| Formula | Space group | Functional | Result |
|---|---|---|---|
| Ca2VH6 | Fm-3m, no. 225 | DFT-r2SCAN | ΔE_f -0.54 eV/atom |
| ordered NiSb0.75As0.25 | P-6m2, no. 187 | DFT-r2SCAN | mean Bader effective charge Q_B of Ni -0.13 e; mean Bader effective charge Q_B of Sb 0.25 e; mean Bader effective charge Q_B of As -0.24 e |